First-principles data

Calculations on ZnBeO2 (space group Pmc21) with PBE yield a density of 4.72 g/cm^3 and a cohesive energy of 4.79 eV atom⁻¹.
With r²SCAN, we obtain for K2Pd3Se4 (space group Fddd) (no spin) a density of 5.10 g/cm^3 and a cohesive energy of 3.49 eV atom⁻¹.
Calculations on HgAlS2 (space group P21/c) with r2SCAN+rVV10 yield a density of 5.34 g/cm^3, a decomposition energy (negative if stable) of 24 meV atom⁻¹ and a cohesive energy of 3.50 eV atom⁻¹.
With HSE06, we obtain for Ag2K4O (space group I4/mmm, tetragonal) a calculated band gap of 1.63 eV.
With GW (G0W0 from PBE), we obtain for wurtzite AlN (external pressure of 8 GPa) a calculated band gap of 6.17 eV. In the lab, AlN (2H, P63mc) at ambient pressure shows a band gap of 6.2 eV (300 K).
Calculations on AlB2-type ZrB2 (space group P6/mmm, hexagonal) with PBEsol yield an out-of-plane (c-axis) ρλ product of 24.89 10⁻¹⁶ Ω m².
With r2SCAN+rVV10, we obtain for CoCN2 (space group P63/mmc, hexagonal) a density of 4.09 g/cm^3, a decomposition energy (negative if stable) of 91 meV atom⁻¹ and a cohesive energy of 5.51 eV atom⁻¹.
With r²SCAN, we obtain for NaCl-type LaSb (biaxially strained by -3% in the (001) plane) (remark: doubtful) a mean density of states in a window of roughly ±0.2 eV centred on EF of 0.093 states/eV per atom.
With MACE-MPA-0 (machine-learned potential), we obtain for PtPdCo (space group I4mm, tetragonal) a bulk modulus B0 of 209 GPa.
With PBEsol, we obtain for AlCo2Ta (space group P4/mmm, tetragonal) a formation energy per atom of -0.41 eV atom⁻¹.
With r2SCAN+rVV10, we obtain for TiPr3Sb5 (space group P63/mcm, hexagonal) a formation energy per atom of -1.09 eV atom⁻¹.
Calculations on CuSr2AsS (space group P63/mmc, hexagonal) with HSE06 yield a mean atomic volume of 24.5 Å3/atom.